Computed values

crystal  space group  method  result
CsCaBr3  Cmcm  PBEsol  cell volume V 693.8 Å³; number of formula units Z 4
bcc Ni  -  PET-OMat-S (machine-learned potential)  cell volume (2 atoms) 21.66 Å³; volume per atom 10.83 Å³